Compound	Space group	System	Method	Remark	Result
Ti2O(PO4)2	P-1	Ta on Ti's site, site 2i at 0.28 0.77 0.15	HSE06 hybrid DFT	further charges may be stable	transition level above valence band (+1/0) 3.97 eV; transition level below conduction band (+1/0) 0.82 eV
ordered Ge0.5Si0.5S2	I-4	H at an interstitial site	DD-RSH-CAM	-	transition level above valence band (+1/-1) 2.86 eV; transition level below conduction band (+1/-1) 1.47 eV
Sr3CaHf4O12	Pm	F on O's site, site 1b at 0.07 0.5 0.51	HSE06 hybrid DFT	-	transition level above valence band (+1/0) 5.90 eV; transition level below conduction band (+1/0) 0.01 eV
Cu2CdSiSe3S	Cm	Cu vacancy	HSE06 hybrid DFT	-	transition level above valence band (0/-1) 0.08 eV; transition level below conduction band (0/-1) 1.60 eV
cubic BAs	F-43m	As on B's site next to C on As's site	HSE06 hybrid DFT	As_B–C_As(+1) can rearrange into a lower defect; As_B–C_As(0) can rearrange into a lower defect; As_B–C_As can rearrange into a lower defect	transition level above valence band (+1/0) 1.16 eV; transition level below conduction band (+1/0) 0.67 eV
La2Zr2O7	Fd-3m	interstitial Zr	HSE06 hybrid DFT	-	transition level above valence band (+4/+3) 3.90 eV; transition level below conduction band (+4/+3) 1.70 eV; transition level above valence band (+3/+2) 3.96 eV; transition level below conduction band (+3/+2) 1.64 eV; transition level above valence band (+2/-2) 4.48 eV; transition level below conduction band (+2/-2) 1.13 eV
amorphous HfAl2O5	-	C on O's site, mean over sites	HSE06 hybrid DFT	this method failed its lab check; a learned potential made the glass	transition level above valence band (-1/-2) 3.71 eV; transition level below conduction band (-1/-2) 2.02 eV; transition level above valence band (+2/0) 2.92 eV; transition level below conduction band (+2/0) 2.81 eV; transition level above valence band (0/-2) 3.64 eV; transition level below conduction band (0/-2) 2.09 eV
Bi2SSe2	Pnma	H at an interstitial site	r2SCAN+rVV10 with HSE06 band edges	-	transition level above valence band (+1/-1) 1.34 eV; transition level below conduction band (+1/-1) 0.19 eV